Computed values

| formula | space group | system | method | Seebeck coefficient at 600 K and an electron concentration of 10¹⁹ cm⁻³ (scattering rate proportional to the DOS) [μV K⁻¹] | thermopower at 600 K for 10¹⁹ cm⁻³ hole doping with a scattering rate proportional to the density of states [μV K⁻¹] |
|---|---|---|---|---|---|
| La2MgNiO6 | R-3 | temperature: 600, bands: hse06, doping: 19 | Boltzmann transport with scattering in proportion to the density of states (r2SCAN's bands fitted to HSE06's, with spin-orbit coupling) | -440 | 421 |